Simulation summary

Calculations on p-type conduction in barium carbonate (#59) with HSE06 with spin–orbit coupling yield a Seebeck coefficient S at T = 300 K and doping concentration 1e+18 cm⁻³ of 653 μV K⁻¹, a Seebeck coefficient S at T = 300 K and doping concentration 1e+19 cm⁻³ of 456 μV K⁻¹, a Seebeck coefficient S at T = 300 K and doping concentration 1e+20 cm⁻³ of 264 μV K⁻¹ and a Seebeck coefficient S at T = 300 K and doping concentration 1e+21 cm⁻³ of 108 μV K⁻¹.
With AK13, we obtain for Sb2Se2Te (#166) a calculated largest energy gap near the Fermi level of 0.833 eV and a calculated E_LUMO − E_HOMO of 0.833 eV.
With DFT (PBEsol), we obtain for MgCd5S4Se2 (#8) a volume per atom of 25.5 Å³ per atom.
With r2SCAN+U, we obtain for BaNi2(PO4)2 (#148) (calculated at 600 K) a cubic anharmonicity of the forces at classical thermal amplitudes as a percentage of the harmonic term of 19, a percentage share of four-phonon interactions in the scattering of heat-conducting phonons of 15 and a percentage of κ_lat carried by phonon coherences of 15.
Calculations on Pb2CrSbO6 (#12) with HSE06 hybrid DFT yield a calculated bandgap of 2.54 eV.
Calculations on the point defect Sb_Te in tellurium(IV) oxide (#43) (under the most favorable growth conditions for the defect) with r2SCAN with HSE06 band edges yield a formation energy for E_F in the middle of the band gap of 0.57 eV.
Calculations on SrNb(PO4)2 (#12) with r2SCAN meta-GGA yield a hull distance of 33 meV atom⁻¹, a cohesive energy of 5.93 eV/atom and a mass per unit volume of 3.75 g cm⁻³.
Calculations on LiSr2InGe2 (Pnma) with r2SCAN meta-GGA yield a CIE L* of 78, a redness (a*) of 0.00, a colour coordinate b* of -2 and a metric chroma C*_ab of 2.
Calculations on MnAlO(PO4) (#14) with r2SCAN+U yield an avg. Bader vol. (Mn) of 11.3 Å3, an avg. Bader vol. (Al) of 3.5 Å3, an avg. Bader vol. (P) of 2.7 Å3 and an avg. Bader vol. (O) of 16.5 Å3.
With a dielectric-dependent hybrid with spin–orbit coupling, we obtain for the junction between PbZrO3 and La0.5Bi0.5InO3 on a (001) BaHf0.5Sn0.5O3 substrate a band offset VBM(PbZrO3) − VBM(La0.5Bi0.5InO3) of 0.152 eV, a calculated energy gap of PbZrO3 of 3.345 eV and a calculated energy gap of La0.5Bi0.5InO3 of 3.961 eV.
Calculations on alpha-trimagnesium diarsenide with r2SCAN meta-GGA yield a Mg-projected mean phonon frequency of 228 cm^-1 and an As-projected mean phonon frequency of 150 cm^-1.
Calculations on Zn substituting for In in MgPt2In (P4/mmm) (1 in 8) with r2SCAN meta-GGA yield an energy of substitution of -0.20 eV.
Calculations on Zn2SiO4 (I-42m) with r2SCAN meta-GGA yield a largest component of the Pockels tensor of 0.28 pm/V, a largest EO figure of merit n³r of 1.46 pm/V and a maximum n³r/ε with ε along the applied field of 0.23 pm/V.
With HSE06 hybrid DFT, we obtain for the random-alloy phase of Hf0.9Zr0.1S3 (#11) a calculated bandgap of 1.96 eV.
Calculations on ruthenium tetraoxide (#15) (-1% isotropic strain within the (100) plane) with G0W0+BSE yield a lowest bright exciton energy of 3.744 eV.
Calculations on tetragonal TlInTe2 (I4/mcm) with r2SCANh yield a Debye temperature of 142 K. When TlInTe2 (I4/mcm) is measured, the Debye temperature is 148 K (TlSe type).